Computed values

Crystal & Space group & Theory & Remark & Result \\
\hline
FrLi(NH2)2 & P6222 & r2SCAN + SOC & - & band gap E$_g$ including spin-orbit coupling (r2SCAN) 2.42 eV \\
H$_7$LaNi$_5$ & P6$_3$mc & DFT-r2SCAN & - & ρ$_{calc}$ 6.88 g cm⁻³ \\
crystalline Nb3TiN4 on amorphous HfSiO4 with 2 O/nm² between them & - & DFT-r2SCAN & a learned potential made the glass; this method failed its lab check & effective metal work function 4.887 eV \\
Bi$_2$ITe & R-3m & r2SCAN + SOC & The undoped crystal's own electrons and holes change the coefficient by 10 μV/K or more up to 10²⁰ per cm³ at 300 K, up to 10²⁰ at 600 K and up to 10²¹ at 900 K, and the second set's often at heavier doping and lower temperature too. Those values, of which some even have their sign reversed, hang on the overlap, and on giving electrons and holes the same relaxation time. r2SCAN can close a real gap. HSE06 gives these bands no gap & thermopower S (undoped, a direction, 300 K) -14 μV/K \\